r²SCAN+rVV10 gives SrBeI4 (I41/amd) a unit cell volume of 934.8 Å³, a number of formula units Z of 4 and a volume per atom of 38.95 Å³.
r²SCAN+rVV10 gives tetragonal MnFeSe2 (P-4m2) (remark: doubtful) a unit cell volume (4 atoms) of 73.99 Å³.
r²SCAN predicts that rhombohedral Ti2Ir4BeZn (R-3m) has a unit cell volume (hexagonal axes, 24 atoms) of 324.2 Å³ and a volume per atom of 13.51 Å³.
rVV10 predicts that tetragonal Mn5SbTe2 (I4/mmm) has a unit cell volume of 302.7 Å³ and a number of atoms in the cell of 16.
GGA-PBEsol gives LiAg7 (Fm-3m) a unit cell volume (32 atoms) of 531.0 Å³ and a volume per atom of 16.59 Å³.
GGA-PBEsol gives spinel manganese gallium oxide (remark: not the ground state) a unit cell volume of 601.9 Å³ and a number of formula units Z of 8.
r²SCAN gives cubic Rb2PaTaO6 (Fm-3m) a unit cell volume of 595.6 Å³, a number of formula units Z of 4 and a volume per atom of 14.89 Å³.
HSE gives tetragonal AgYTe2 (I-42d) a unit cell volume of 597.9 Å³ and a number of atoms in the cell of 16.